DFT results

## ScNiSi on O-terminated diamond(001)
r²SCAN results
interfacial energy per unit area (γ<sub>int</sub>): -6.00 J/m2